Simulation summary

| crystal | space group | theory | cell volume V [Å³] | number of atoms in the cell |
|---|---|---|---|---|
| tetragonal MgSrZn5 | I-4m2 | r2SCAN | 257.8 | 14 |